Within r2SCAN, Y3Al4 (space group Cmcm) is found to have a conventional cell volume of 658.8 Å³ and a number of atoms in the cell of 28. Within PBE, KLiAu2S2 (space group Amm2) (remark: doubtful: the cell's symmetry or starting geometry may have kept it from a lower structure) is found to have a conventional cell volume of 319.4 Å³ and a number of formula units Z of 2. Within r2SCAN, V3Ga2C (space group P4132) is found to have a conventional cell volume (Z = 4) of 288.0 Å³. Ba3SrCu2O6 (space group C2) was studied in r2SCAN, where its conventional cell volume equals 395.6 Å³, its number of formula units Z equals 2 and its volume per atom equals 16.48 Å³. Within SevenNet-l3i5 (machine-learned potential), ordered In0.5Ga0.5N (space group R-3m) is found to have a conventional cell volume (hexagonal axes) of 137.1 Å³, a number of atoms in the cell of 12 and a volume per atom of 11.43 Å³. Within r2SCAN+U, Ca2CoMoO6 (space group C2/m) is found to have a conventional cell volume (20 atoms) of 232.6 Å³. Within r2SCAN+D4, rutile TiO2 (space group P42/mnm) is found to have a conventional cell volume of 61.98 Å³ and a number of atoms in the cell of 6. Within MACE-MPA-0 (machine-learned potential), Al2Se3 (space group Cc) is found to have a conventional cell volume (Z = 4) of 516.8 Å³. Zr2WTiSi4 (space group Pm) was studied in LDA, where its conventional cell volume equals 122.8 Å³ and its number of formula units Z equals 1. Within MACE-MPA-0 (machine-learned potential), LaIr3B2 (space group P6/mmm) is found to have a conventional cell volume (Z = 1) of 84.60 Å³. Within PBEsol, CaCdO2 (space group R-3m) is found to have a conventional cell volume (hexagonal axes, 12 atoms) of 157.4 Å³. Within r2SCAN, Sr7MgBe13As14 (space group P3) is found to have a conventional cell volume of 684.6 Å³, a number of formula units Z of 1 and a volume per atom of 19.56 Å³.